Computed values

zinc-blende SiGe [F-43m] by r2SCAN meta-GGA -> cell volume V 170.5 Å³, number of formula units Z 4, volume per atom 21.32 Å³
Pt5SnSi [P4/mmm] by MACE-MPA-0 (machine-learned potential) -> cell volume V (7 atoms) 113.8 Å³, volume per atom 16.26 Å³
HfPSe [Immm] by PET-OMat-S (machine-learned potential) -> cell volume V 229.0 Å³, number of formula units Z 4
Zr2As [P4/nmm] by optB86b-vdW -> cell volume V 117.9 Å³, number of formula units Z 2